DFT results

the francium gold selenide FrAuSe in Cmcm (same cell size and shape as FrAuS) was studied in DFT-r2SCAN, where its lowest ω<sub>opt</sub>(Γ) (< 0 if imaginary) equals 13.09 cm-1, its average high-frequency dielectric constant equals 4.567 and its long-wavelength index of refraction (isotropic average) equals 2.137.
half-Heusler ZrNiGe (+3% isotropic strain within the (001) plane) was studied in PET-OMat-S (machine-learned potential), where its lowest ω<sub>opt</sub>(Γ) (< 0 if imaginary) equals 182.8 cm-1, its direction-averaged lattice contribution to the thermal conductivity at 300 K equals 12.59 W/(m K), its 300 K lattice thermal conductivity (LTC) transverse to the c axis equals 11.87 W/(m K), its c-axis lattice thermal conductivity at 300 K equals 14.01 W/(m K) and its average κ<sub>L</sub> at 300 K (isotopically pure) equals 14.22 W/(m K).
Within DFT-PBEsol, α-Mg<sub>2</sub>C<sub>3</sub> (-3.6% isotropic strain within the (001) plane) is found to have a lowest ω<sub>opt</sub>(Γ) (< 0 if imaginary) of 98.24 cm-1, an average high-frequency dielectric constant of 5.673 and a long-wavelength index of refraction (isotropic average) of 2.382.
Na<sub>2</sub>SCl<sub>4</sub>IBr in I4 was studied in PET-MAD-S 1.6 (machine-learned potential), where its lowest ω<sub>opt</sub>(Γ) (< 0 if imaginary) equals 25.40 cm-1.
Cd<sub>2</sub>Pb<sub>2</sub>AsP<sub>2</sub>Sb in C2 was studied in PET-MAD-S 1.6 (machine-learned potential), where its lowest ω<sub>opt</sub>(Γ) (< 0 if imaginary) equals 41.34 cm-1.
Within LDA+SOC, the potassium copper carbide KCuC<sub>2</sub> in P4/mmm is found to have a lowest ω<sub>opt</sub>(Γ) (< 0 if imaginary) of 62.22 cm-1.
CsRb3I8 in Cm was studied in PET-OMAD-S (machine-learned potential), where its lowest ω<sub>opt</sub>(Γ) (< 0 if imaginary) equals 15.44 cm-1.
Within DFT-PBEsol, MgHfBi intermetallic in P4/nmm is found to have a lowest ω<sub>opt</sub>(Γ) (< 0 if imaginary) of 65.54 cm-1.
Within DFT-PBEsol, Ga<sub>2</sub>SbSe<sub>4</sub> in I4/m is found to have a lowest ω<sub>opt</sub>(Γ) (< 0 if imaginary) of -51.70 cm-1.
sudovikovite (PtSe<sub>2</sub>) (uniaxially strained by +1.5% along [11-20]) was studied in DFT (LDA) (remark: doubtful: it relaxed to a cell whose proportions differ from the given one's by over 8%), where its lowest ω<sub>opt</sub>(Γ) (< 0 if imaginary) equals 158.8 cm-1.
BiTeF in P6<sub>3</sub>mc was studied in DFT-PBEsol, where its lowest ω<sub>opt</sub>(Γ) (< 0 if imaginary) equals 11.73 cm-1, its average high-frequency dielectric constant equals 9.522 and its long-wavelength index of refraction (isotropic average) equals 3.086.
Within DFT-HSE06, In<sub>5</sub>GaP<sub>4</sub>Sb<sub>2</sub> in C222 (uniaxially strained by +0.5% along [010]) is found to have a lowest ω<sub>opt</sub>(Γ) (< 0 if imaginary) of 49.16 cm-1.